First-principles data

HISS predicts that Ag2BaSiSe4 (I-42m) ((001) biaxial strain, ε = +0.5%) has a lowest ω_opt(Γ) (< 0 if imaginary) of 23.18 1/cm.
SevenNet-0 (machine-learned potential) gives Ni4Nb4SiGe3 (I4mm) (+1.5% strain along [110], no Poisson relaxation) a lowest ω_opt(Γ) (< 0 if imaginary) of 52.88 1/cm.
PBEsol predicts that Mo2AgAlO8 (P-3m1) has a lowest ω_opt(Γ) (< 0 if imaginary) of -64.37 1/cm, an orientationally averaged electronic relative permittivity ε_r,∞ of 3.828, a static refractive index n(0) averaged over directions of 1.957 and a birefringence n_∥ − n_⊥ relative to the optic axis of -0.141.
r2SCAN predicts that Hg7Se3Te4 (R3m) has a lowest ω_opt(Γ) (< 0 if imaginary) of 12.67 1/cm.
r2SCAN predicts that Ga3AgAs2Te2 (P-4m2) has a lowest ω_opt(Γ) (< 0 if imaginary) of 25.76 1/cm.
HSE06 predicts that AlLaZnIn2 (I4mm) has a lowest ω_opt(Γ) (< 0 if imaginary) of 60.07 1/cm.
PBEsol gives InBa3O4F (I4/mcm) a lowest ω_opt(Γ) (< 0 if imaginary) of -48.13 1/cm, an orientationally averaged electronic relative permittivity ε_r,∞ of 4.145, a static refractive index n(0) averaged over directions of 2.036 and a birefringence n_∥ − n_⊥ relative to the optic axis of 0.036.
r2SCAN gives Zr2B (R-3m) a lowest ω_opt(Γ) (< 0 if imaginary) of 48.62 1/cm.